Calculated properties

Eu1 I4 Yb1 (P2/m, No. 10), 151Eu Mössbauer effect; r²SCAN+rVV10; isomer shift against EuF3 (Eu) -13.2 mm/s; quadrupole coupling (Eu) -2.34 mm/s; field gradient Vzz (Eu) -1.86 ×10²¹ V/m²; field gradient's asymmetry (Eu) 0.46
Ag1 Bi1 Eu1 (P6$_3$/mmc, No. 194), 151Eu Mössbauer effect; r²SCAN+rVV10; isomer shift against EuF3 (Eu) -11.4 mm/s; quadrupole coupling (Eu) 1.37 mm/s; field gradient Vzz (Eu) 1.09 ×10²¹ V/m²; field gradient's asymmetry (Eu) 0.00
Al3 Ce1 Eu1 O7 (Cmm2, No. 35), 151Eu Mössbauer effect; r2SCAN; isomer shift against EuF3 (Eu) -12.9 mm/s; quadrupole coupling (Eu) -18.70 mm/s; field gradient Vzz (Eu) -14.9 ×10²¹ V/m²; field gradient's asymmetry (Eu) 0.05